Calculated properties

According to r2SCAN, LiCdBO3 [P-1] (at 300 K) has a median heat-carrier MFP of 84 nm, a median speed of heat-carrying phonons of 2.8 km/s and a τ_median of heat-conducting phonons of 27 ps. At the r2SCAN level, TbBi2O4Cl [P4/mmm, tetragonal] (T/K = 300) shows a median heat-carrier MFP of 28 nm, a median speed of heat-carrying phonons of 2.2 km/s and a τ_median of heat-conducting phonons of 14 ps. According to r2SCAN, Na2PbO2 [Pbcn, orthorhombic] (T/K = 300) has a median heat-carrier MFP of 16 nm, a median speed of heat-carrying phonons of 1.6 km/s and a τ_median of heat-conducting phonons of 7.6 ps. According to r2SCAN, SrGa4O7 [C2/c] (at 300 K) has a median heat-carrier MFP of 37 nm, a median speed of heat-carrying phonons of 2.6 km/s and a τ_median of heat-conducting phonons of 12 ps. At the r²SCAN+rVV10 level, La2OTe2 [Ibam, orthorhombic] (T/K = 600) shows a median heat-carrier MFP of 10 nm, a median speed of heat-carrying phonons of 1.9 km/s and a τ_median of heat-conducting phonons of 4.5 ps. According to r²SCAN+rVV10, Cs2Pt3Se4 [Fmmm, orthorhombic] (T/K = 300) has a median heat-carrier MFP of 16 nm, a median speed of heat-carrying phonons of 1.3 km/s and a τ_median of heat-conducting phonons of 12 ps. At the r2SCAN level, CsSb(PO4)2 [P-3, trigonal] (T/K = 300) shows a median heat-carrier MFP of 9.7 nm, a median speed of heat-carrying phonons of 2.4 km/s and a τ_median of heat-conducting phonons of 4.9 ps. At the r²SCAN+rVV10 level, ordered AgIn0.5Ga0.5Te2 [I-42m, tetragonal] (T/K = 300) shows a median heat-carrier MFP of 19 nm, a median speed of heat-carrying phonons of 1.4 km/s and a τ_median of heat-conducting phonons of 15 ps. According to r²SCAN+rVV10, Rb2S [Pnma, orthorhombic] (T/K = 300) has a median heat-carrier MFP of 5.9 nm, a median speed of heat-carrying phonons of 1.4 km/s and a τ_median of heat-conducting phonons of 4.2 ps. According to r²SCAN+rVV10, ordered Mg0.5Zn0.5Se [Pmn2_1, orthorhombic] (T/K = 600) has a median heat-carrier MFP of 49 nm, a median speed of heat-carrying phonons of 2.2 km/s and a τ_median of heat-conducting phonons of 21 ps. According to r2SCAN, LaSF [P4/nmm, tetragonal] (T/K = 600) has a median heat-carrier MFP of 9.2 nm, a median speed of heat-carrying phonons of 2.6 km/s and a τ_median of heat-conducting phonons of 3.1 ps. At the r2SCAN level, K2MgF4 [I4/mmm, tetragonal] (T/K = 300) shows a median heat-carrier MFP of 9.2 nm, a median speed of heat-carrying phonons of 2.9 km/s and a τ_median of heat-conducting phonons of 3.0 ps.